First-principles data

compound; symmetry; system; functional; result
Ni2Pd16B3; C2/m, monoclinic; double counting: fixed, bands: pbesol, kelvin: 600; PBEsol+DMFT at 600 K with a fixed double counting, paramagnetic; "mass renormalisation factor within DMFT 2.44; Sommerfeld parameter γ per f.u. in dynamical mean-field theory (DMFT) 58.0 mJ/(mol K²); largest screened local moment along one axis from paramagnetic DMFT 0.60 Bohr magnetons; maximum root-mean-square z component of the instantaneous local moment in DMFT 1.07 Bohr magnetons"
cubic Cr(110) grown on tetragonal CdSiAs2(101); -; -; r2SCAN+rVV10; "minimum distance across the interface d_min 2.43 Å; interface dipole (ID) 0.21 eV"